La2CuFeO6 [#14] / r2SCAN+U / volume: 11.9 Å³ per atom
GdCu2 [#74] / r2SCAN meta-GGA / volume: 17.9 Å³ per atom